Computed values

With r²SCAN+rVV10, we obtain for MgO₆Sn₅ (P4mm) a unit cell volume (Z = 1) of 207.3 Å³ and a volume per atom of 17.28 Å³.
With GGA-PBEsol, we obtain for Mg₃S₆Se₂Zn₅ (P3m1) a conventional cell volume of 339.3 Å³ and a number of atoms in the cell of 16.
Calculations on NbO₆Sr₂Ti (Fm3̄m) with SevenNet-0 (machine-learned potential) yield a volume of the unit cell (Z = 4) of 518.9 Å³.
Calculations on Bi₄GdLa₃Y₄ (C2/m) with GGA-PBEsol yield a unit-cell volume (24 atoms) of 704.4 Å³.